* tetragonal CuAg2RbS2 (I4/mmm): PBEsol+D3(BJ) unit cell volume 265.8 Å³, number of formula units Z 2
* monoclinic Hg2Pb2SeTe3 (Cm): PBEsol (remark: doubtful: it relaxed to a cell whose proportions differ from the given one's by over 8%) unit cell volume 527.3 Å³, number of formula units Z 2
* antifluorite Na2Se: vdW-DF-cx unit cell volume (Z = 4) 320.2 Å³
* rhombohedral BiTlTe2 (R3m): PBEsol unit cell volume (hexagonal axes) 411.0 Å³, number of formula units Z 3, volume per atom 34.25 Å³